First-principles data

monoclinic PdN₂F₂ in C2/m, #12 / r2SCAN+rVV10 / electric field gradient (EFG) Vzz at nitrogen nuclei: -11.4 ×10²¹ V/m² / ηQ(N): 0.01 / abs(CQ) for N: 5.62 MHz / highest nuclear quadrupole resonance frequency of nitrogen: 4.22 MHz / electric field gradient (EFG) Vzz at fluorine nuclei: -14.4 ×10²¹ V/m² / ηQ(F): 0.50
rhombohedral CaAg₄As₂ in R3̄m, #166 / DFT-r2SCAN / electric field gradient (EFG) Vzz at calcium nuclei: -0.03 ×10²¹ V/m² / electric field gradient (EFG) Vzz at arsenic nuclei: 3.42 ×10²¹ V/m² / ηQ(As): 0.00 / abs(CQ) for As: 25.7 MHz / highest nuclear quadrupole resonance frequency of arsenic: 12.8 MHz
hexagonal BaRh₃Zn₂ in P6/mmm, #191 / DFT-r2SCAN / electric field gradient (EFG) Vzz at zinc nuclei: -7.89 ×10²¹ V/m² / ηQ(Zn): 0.00 / abs(CQ) for Zn: 23.3 MHz / highest nuclear quadrupole resonance frequency of zinc: 6.98 MHz
hexagonal Ca₄Mn₃O₃(BO₃)₃(CO₃) in P6₃, #173 / r2SCAN+U / electric field gradient (EFG) Vzz at manganese nuclei: -1.46 ×10²¹ V/m² / ηQ(Mn): 0.71 / abs(CQ) for Mn: 11.7 MHz / highest nuclear quadrupole resonance frequency of manganese: 3.23 MHz / electric field gradient (EFG) Vzz at boron nuclei: 2.65 ×10²¹ V/m² / ηQ(B): 0.08
rhombohedral LaPt₄GaAl₂ in R3̄m, #166 / DFT-r2SCAN / electric field gradient (EFG) Vzz at lanthanum nuclei: -4.10 ×10²¹ V/m² / ηQ(La): 0.00 / abs(CQ) for La: 20.4 MHz / highest nuclear quadrupole resonance frequency of lanthanum: 4.38 MHz / electric field gradient (EFG) Vzz at gallium nuclei: 0.73 ×10²¹ V/m² / ηQ(Ga): 0.00
monoclinic K₂PuBr₆ in C2/m, #12 / r2SCAN+U / electric field gradient (EFG) Vzz at potassium nuclei: -0.61 ×10²¹ V/m² / ηQ(K): 0.40 / abs(CQ) for K: 0.895 MHz / highest nuclear quadrupole resonance frequency of potassium: 0.459 MHz
CaThGa3 in Cmcm / DFT-r2SCAN / electric field gradient (EFG) Vzz at calcium nuclei: 0.86 ×10²¹ V/m² / ηQ(Ca): 0.81 / abs(CQ) for Ca: 0.849 MHz / highest nuclear quadrupole resonance frequency of calcium: 0.169 MHz / electric field gradient (EFG) Vzz at thorium nuclei: -8.52 ×10²¹ V/m² / ηQ(Th): 0.70
monoclinic NaLiAlTi(PO₄)₃ in C2, #5 / DFT-r2SCAN / electric field gradient (EFG) Vzz at sodium nuclei: -1.74 ×10²¹ V/m² / ηQ(Na): 0.51 / abs(CQ) for Na: 4.38 MHz / highest nuclear quadrupole resonance frequency of sodium: 2.29 MHz / electric field gradient (EFG) Vzz at lithium nuclei: 0.26 ×10²¹ V/m² / ηQ(Li): 0.76
orthorhombic Mg₃Cu₄Ga₄ in Immm, #71 / DFT-r2SCAN / electric field gradient (EFG) Vzz at gallium nuclei: -3.71 ×10²¹ V/m² / ηQ(Ga): 0.56 / abs(CQ) for Ga: 15.4 MHz / highest nuclear quadrupole resonance frequency of gallium: 8.06 MHz
triclinic C₁₈H₂₄F₁₂N₈NiP₂ in P1̄, #2 / r2SCAN+rVV10 / electric field gradient (EFG) Vzz at nickel nuclei: -1.76 ×10²¹ V/m² / ηQ(Ni): 0.52 / abs(CQ) for Ni: 6.88 MHz / highest nuclear quadrupole resonance frequency of nickel: 3.59 MHz / electric field gradient (EFG) Vzz at phosphorus nuclei: -0.47 ×10²¹ V/m² / ηQ(P): 0.87
monoclinic Ca₅C₂Se in Cm, #8 / DFT-r2SCAN / electric field gradient (EFG) Vzz at selenium nuclei: 4.09 ×10²¹ V/m² / ηQ(Se): 0.74
Mg2Rh4Zn2B in I4/mmm / DFT-r2SCAN / electric field gradient (EFG) Vzz at magnesium nuclei: -1.01 ×10²¹ V/m² / ηQ(Mg): 0.00 / abs(CQ) for Mg: 4.88 MHz / highest nuclear quadrupole resonance frequency of magnesium: 1.46 MHz / electric field gradient (EFG) Vzz at rhodium nuclei: 7.20 ×10²¹ V/m² / ηQ(Rh): 0.56
hexagonal WMo₂Te₆ in P6̄m2, #187 / r2SCAN+rVV10 / electric field gradient (EFG) Vzz at tungsten nuclei: -19.9 ×10²¹ V/m² / ηQ(W): 0.00 / electric field gradient (EFG) Vzz at molybdenum nuclei: -7.02 ×10²¹ V/m² / ηQ(Mo): 0.00 / abs(CQ) for Mo: 3.74 MHz / highest nuclear quadrupole resonance frequency of molybdenum: 1.12 MHz
orthorhombic Ce₃Cu₄Ge₄ in Immm, #71 / DFT-r2SCAN / electric field gradient (EFG) Vzz at copper nuclei: -1.65 ×10²¹ V/m² / ηQ(Cu): 0.73 / abs(CQ) for Cu: 8.76 MHz / highest nuclear quadrupole resonance frequency of copper: 4.76 MHz
monoclinic Tl₃LaCe₂Se₆ in C2/m, #12 / r2SCAN+rVV10 / electric field gradient (EFG) Vzz at lanthanum nuclei: 3.87 ×10²¹ V/m² / ηQ(La): 0.06 / abs(CQ) for La: 19.3 MHz / highest nuclear quadrupole resonance frequency of lanthanum: 4.13 MHz
Ca3SiO in Pm-3m / DFT-r2SCAN / electric field gradient (EFG) Vzz at calcium nuclei: -3.89 ×10²¹ V/m² / ηQ(Ca): 0.00 / abs(CQ) for Ca: 3.84 MHz / highest nuclear quadrupole resonance frequency of calcium: 0.822 MHz / electric field gradient (EFG) Vzz at silicon nuclei: 0.00 ×10²¹ V/m² / electric field gradient (EFG) Vzz at oxygen nuclei: 0.00 ×10²¹ V/m²
MgHgSe2 in Pmn21 / r2SCAN+rVV10 / electric field gradient (EFG) Vzz at magnesium nuclei: 0.28 ×10²¹ V/m² / ηQ(Mg): 0.02 / abs(CQ) for Mg: 1.36 MHz / highest nuclear quadrupole resonance frequency of magnesium: 0.407 MHz
orthorhombic Sc₃Ir₇B₂ in Cmmm, #65 / DFT-r2SCAN / electric field gradient (EFG) Vzz at boron nuclei: 0.12 ×10²¹ V/m² / abs(CQ) for B: 0.123 MHz / highest nuclear quadrupole resonance frequency of boron: 0.062 MHz
tetragonal Ba₂Au₃InBi₄ in P4̄m2, #115 / r2SCAN+rVV10 / electric field gradient (EFG) Vzz at barium nuclei: -0.91 ×10²¹ V/m² / ηQ(Ba): 0.52 / abs(CQ) for Ba: 5.18 MHz / highest nuclear quadrupole resonance frequency of barium: 2.70 MHz / electric field gradient (EFG) Vzz at indium nuclei: -10.5 ×10²¹ V/m² / ηQ(In): 0.00
monoclinic Ni₆Cu₅Sb in P2/m, #10 / DFT-r2SCAN / electric field gradient (EFG) Vzz at antimony nuclei: -5.37 ×10²¹ V/m² / ηQ(Sb): 0.15 / abs(CQ) for Sb: 70.5 MHz / highest nuclear quadrupole resonance frequency of antimony: 21.0 MHz
tetragonal ZrCrAl₅ in P4/mmm, #123 / DFT-r2SCAN / electric field gradient (EFG) Vzz at zirconium nuclei: -4.23 ×10²¹ V/m² / ηQ(Zr): 0.00 / abs(CQ) for Zr: 18.0 MHz / highest nuclear quadrupole resonance frequency of zirconium: 5.41 MHz / electric field gradient (EFG) Vzz at chromium nuclei: -0.61 ×10²¹ V/m² / ηQ(Cr): 0.00
rhombohedral Cm₂SeF₄ in R3̄m, #166 / DFT-r2SCAN / electric field gradient (EFG) Vzz at selenium nuclei: -1.41 ×10²¹ V/m² / ηQ(Se): 0.00
CaYAu6 in C2/m / DFT-r2SCAN / electric field gradient (EFG) Vzz at calcium nuclei: -0.27 ×10²¹ V/m² / ηQ(Ca): 0.69 / abs(CQ) for Ca: 0.269 MHz / highest nuclear quadrupole resonance frequency of calcium: 0.055 MHz / electric field gradient (EFG) Vzz at yttrium nuclei: 0.80 ×10²¹ V/m² / ηQ(Y): 0.28
tetragonal Nb₂Ir₂InBi in I4̄2d, #122 / DFT-r2SCAN / electric field gradient (EFG) Vzz at niobium nuclei: -3.71 ×10²¹ V/m² / ηQ(Nb): 0.92 / abs(CQ) for Nb: 28.7 MHz / highest nuclear quadrupole resonance frequency of niobium: 4.44 MHz / electric field gradient (EFG) Vzz at indium nuclei: -0.99 ×10²¹ V/m² / ηQ(In): 0.00
orthorhombic BaCu₄As₂ in Cmmm, #65 / DFT-r2SCAN / electric field gradient (EFG) Vzz at barium nuclei: -3.94 ×10²¹ V/m² / ηQ(Ba): 0.48 / abs(CQ) for Ba: 22.5 MHz / highest nuclear quadrupole resonance frequency of barium: 11.7 MHz / electric field gradient (EFG) Vzz at arsenic nuclei: 5.27 ×10²¹ V/m² / ηQ(As): 0.73
monoclinic C₁₃H₁₉ClO₄ in P2₁, #4 / r2SCAN+rVV10 / electric field gradient (EFG) Vzz at chlorine nuclei: 34.5 ×10²¹ V/m² / ηQ(Cl): 0.03 / abs(CQ) for Cl: 68.2 MHz / highest nuclear quadrupole resonance frequency of chlorine: 34.1 MHz
BaLaAuO3 in Cmcm / DFT-r2SCAN / electric field gradient (EFG) Vzz at barium nuclei: -4.12 ×10²¹ V/m² / ηQ(Ba): 0.18 / abs(CQ) for Ba: 23.5 MHz / highest nuclear quadrupole resonance frequency of barium: 11.8 MHz / electric field gradient (EFG) Vzz at lanthanum nuclei: 21.8 ×10²¹ V/m² / ηQ(La): 0.55
monoclinic LiBa₂AsO in P2₁/m, #11 / r2SCAN+rVV10 / electric field gradient (EFG) Vzz at lithium nuclei: 0.43 ×10²¹ V/m² / ηQ(Li): 0.78 / abs(CQ) for Li: 0.416 MHz / highest nuclear quadrupole resonance frequency of lithium: 0.228 MHz / electric field gradient (EFG) Vzz at arsenic nuclei: -3.56 ×10²¹ V/m² / ηQ(As): 0.82
tetragonal CsSn in I4₁/acd, #142 / DFT-r2SCAN / electric field gradient (EFG) Vzz at tin nuclei: -3.92 ×10²¹ V/m² / ηQ(Sn): 0.56
monoclinic C₅H₆N₃NaO₇ in P2₁/m, #11 / r2SCAN+rVV10 / electric field gradient (EFG) Vzz at sodium nuclei: 1.24 ×10²¹ V/m² / ηQ(Na): 0.78 / abs(CQ) for Na: 3.11 MHz / highest nuclear quadrupole resonance frequency of sodium: 1.71 MHz
trigonal SrSnWO₆ in P3̄1c, #163 / DFT-r2SCAN / electric field gradient (EFG) Vzz at tungsten nuclei: 4.03 ×10²¹ V/m² / ηQ(W): 0.00 / electric field gradient (EFG) Vzz at oxygen nuclei: 3.25 ×10²¹ V/m² / ηQ(O): 0.57 / abs(CQ) for O: 2.01 MHz / highest nuclear quadrupole resonance frequency of oxygen: 0.572 MHz
triclinic Cu₂V₆O₁₅ in P1̄, #2 / r2SCAN+U / electric field gradient (EFG) Vzz at copper nuclei: -6.23 ×10²¹ V/m² / ηQ(Cu): 0.93 / abs(CQ) for Cu: 33.1 MHz / highest nuclear quadrupole resonance frequency of copper: 18.8 MHz